Computed values

crystal	symmetry	method	result
Al$_{2}$Ga$_{4}$Sr$_{3}$	C2/m, no. 12	r²SCAN	ε$_{2}$^inter(0.5 eV) 44; ε$_{2}$^inter(0.75 eV) 24; ε$_{2}$^inter(1 eV) 19; ε$_{2}$^inter(1.25 eV) 18; ε$_{2}$^inter(1.5 eV) 21; ε$_{2}$^inter(2 eV) 26
Al$_{8}$Fe$_{4}$Nd	I4/mmm, no. 139	r²SCAN	ε$_{2}$^inter(0.5 eV) 59; ε$_{2}$^inter(0.75 eV) 36; ε$_{2}$^inter(1 eV) 29; ε$_{2}$^inter(1.25 eV) 25; ε$_{2}$^inter(1.5 eV) 24; ε$_{2}$^inter(2 eV) 18
Ge$_{2}$LaMgZn$_{2}$	P$\bar{3}$m1, no. 164	r²SCAN	ε$_{2}$^inter(3 eV) 21; ε$_{2}$^inter(5 eV) 9.3
Bi$_{3}$Pd$_{4}$Sr$_{2}$	Cmce, no. 64	r²SCAN	ε$_{2}$^inter(3 eV) 9.8; ε$_{2}$^inter(5 eV) 7.9
tetragonal Ru2NdSi2	No. 139	r²SCAN	ε$_{2}$^inter(3 eV) 11; ε$_{2}$^inter(5 eV) 10
Pt$_{2}$Y$_{2}$Zn	Immm, no. 71	r²SCAN	ε$_{2}$^inter(3 eV) 6.8; ε$_{2}$^inter(5 eV) 7.9
InRhSrZn	R3m, no. 160	r²SCAN	ε$_{2}$^inter(0.5 eV) 28; ε$_{2}$^inter(0.75 eV) 83; ε$_{2}$^inter(1 eV) 43; ε$_{2}$^inter(1.25 eV) 31; ε$_{2}$^inter(1.5 eV) 22; ε$_{2}$^inter(2 eV) 14
Ag$_{2}$Al$_{6}$Ga	Immm, no. 71	r²SCAN	ε$_{2}$^inter(3 eV) 10; ε$_{2}$^inter(5 eV) 2.2
CaCu$_{3}$Y$_{2}$	P4/mmm, no. 123	r²SCAN	ε$_{2}$^inter(0.5 eV) 54; ε$_{2}$^inter(0.75 eV) 43; ε$_{2}$^inter(1 eV) 25; ε$_{2}$^inter(1.25 eV) 11; ε$_{2}$^inter(1.5 eV) 7.3; ε$_{2}$^inter(2 eV) 5.3
ScZr2	C2/m	r²SCAN	ε$_{2}$^inter(0.5 eV) 71; ε$_{2}$^inter(0.75 eV) 58; ε$_{2}$^inter(1 eV) 39; ε$_{2}$^inter(1.25 eV) 29; ε$_{2}$^inter(1.5 eV) 27; ε$_{2}$^inter(2 eV) 28
CPtSc$_{3}$	Pm$\bar{3}$m, no. 221	r²SCAN	ε$_{2}$^inter(0.5 eV) 42; ε$_{2}$^inter(0.75 eV) 39; ε$_{2}$^inter(1 eV) 33; ε$_{2}$^inter(1.25 eV) 12; ε$_{2}$^inter(1.5 eV) 13; ε$_{2}$^inter(2 eV) 14
IrPt$_{2}$Ti	P4/mmm, no. 123	r²SCAN	ε$_{2}$^inter(0.5 eV) 9.8; ε$_{2}$^inter(0.75 eV) 26; ε$_{2}$^inter(1 eV) 40; ε$_{2}$^inter(1.25 eV) 36; ε$_{2}$^inter(1.5 eV) 26; ε$_{2}$^inter(2 eV) 46
MoTi$_{4}$V$_{2}$	R$\bar{3}$m, no. 166	r²SCAN	ε$_{2}$^inter(0.5 eV) 115; ε$_{2}$^inter(0.75 eV) 72; ε$_{2}$^inter(1 eV) 56; ε$_{2}$^inter(1.25 eV) 42; ε$_{2}$^inter(1.5 eV) 32; ε$_{2}$^inter(2 eV) 19
LaS$_{3}$Sc$_{2}$	P$\bar{3}$m1, no. 164	r²SCAN	ε$_{2}$^inter(0.5 eV) 47; ε$_{2}$^inter(0.75 eV) 12; ε$_{2}$^inter(1 eV) 5.2; ε$_{2}$^inter(1.25 eV) 3.4; ε$_{2}$^inter(1.5 eV) 2.3; ε$_{2}$^inter(2 eV) 1.5
Fe7Co2	P-3m1	r²SCAN	ε$_{2}$^inter(3 eV) 15; ε$_{2}$^inter(5 eV) 5.9
GeTa$_{5}$	Cmmm, no. 65	r²SCAN	ε$_{2}$^inter(0.5 eV) 75; ε$_{2}$^inter(0.75 eV) 59; ε$_{2}$^inter(1 eV) 43; ε$_{2}$^inter(1.25 eV) 38; ε$_{2}$^inter(1.5 eV) 31; ε$_{2}$^inter(2 eV) 27